Formula, Space group, System, Method, Result
O₆Si₂Ti, No. 12, -, r²SCAN, crystal density 3.04 g/cm3; energy relative to the most stable decomposition products 28 meV/atom; cohesive energy (E_coh) 6.55 eV/atom
HfFe₄Al₈ intermetallic, No. 139, -, r²SCAN, DOS at E_F 0.41 per eV per atom
Ag₂FeGeS₄, No. 82, -, r²SCAN, effective mass of electrons 2.10 m0
Ag₃Zn₅ intermetallic, No. 65, -, r²SCAN, volume 15 Å3/atom
ordered Be₂Zr₀.₅Ti₀.₅, No. 71, ε_biax = -1% in the (001) plane, PBEsol, volume 12 Å3/atom
C₇H₁₁NO₄, No. 4, -, r²SCAN+rVV10, rigidity modulus 10.5 GPa; E 26.7 GPa; Poisson ratio 0.28; crystal density 1.62 g/cm3; bulk modulus −V(∂P/∂V) 18.1 GPa; universal anisotropy 2.0
Ba2CaSeO6, Fm-3m, -, r²SCAN, conduction-band Fröhlich electron–phonon coupling constant 2.21; electron-polaron binding energy E_b 136 meV; electron polaron effective mass 0.84 m0; hole polaron coupling constant (Froehlich alpha) 4.67; E_bind of the hole polaron 299 meV; m* (hole polaron) 9.2 m0
BaBi₂Ca₄P₂Sr, No. 107, -, HSE06, unit-cell edge length a 7.580 Å; lattice constant c 12.86 Å; crystal density 3.887 g/cm3; average distance from each atom to its closest neighbor 2.923 Å